DFT results

crystal & space group & system & theory & result \\
\hline
inverse spinel NiFe2O4 & Imma & - & HSEsol & unit cell dimension a 5.859 angstrom; unit-cell parameter b 5.839 angstrom; cell parameter along the c axis 8.223 angstrom \\
InBi & Cmce & - & PBEsol & unit cell dimension a 11.55 angstrom; unit-cell parameter b 6.296 angstrom; cell parameter along the c axis 6.276 angstrom \\
rhombohedral ordered Ga0.5Al0.5Sb & R3m, No. 160 & - & r2SCAN & unit cell dimension a 4.357 angstrom; cell parameter along the c axis 21.33 angstrom; mass density 4.834 g cm⁻³; average nearest-neighbor distance 2.664 angstrom; shortest Sb nearest-neighbour distance 2.660 angstrom; longest center-to-vertex distance in the Sb coordination polyhedron 2.677 angstrom \\
trigonal CsTlSnF6 & P312, No. 149 & - & HSE06 & unit cell dimension a 6.628 angstrom; cell parameter along the c axis 5.726 angstrom; mass density 4.345 g cm⁻³; average nearest-neighbor distance 2.194 angstrom \\
ammonium chloride phase III & - & - & r2SCANh & unit cell dimension a 3.831 angstrom \\
tetragonal V8Ta & I4/mmm, No. 139 & +0.75% (001) biaxial strain & r2SCAN & unit cell dimension a 9.161 angstrom; cell parameter along the c axis 2.999 angstrom; mass density 7.765 g cm⁻³; average nearest-neighbor distance 2.537 angstrom; shortest Ta nearest-neighbour distance 2.716 angstrom; longest center-to-vertex distance in the Ta coordination polyhedron 3.103 angstrom \\
trigonal NaGaPH & P3m1, No. 156 & - & r2SCAN & unit cell dimension a 3.815 angstrom; cell parameter along the c axis 5.457 angstrom; mass density 3.011 g cm⁻³; average nearest-neighbor distance 2.011 angstrom \\
monoclinic Ga2AlP3 & Cc, No. 9 & - & HSE06 & unit cell dimension a 6.699 angstrom; unit-cell parameter b 11.60 angstrom; cell parameter along the c axis 6.699 angstrom; mass density 3.510 g cm⁻³; average nearest-neighbor distance 2.367 angstrom; conventional unit-cell parameter β 109.5 degrees \\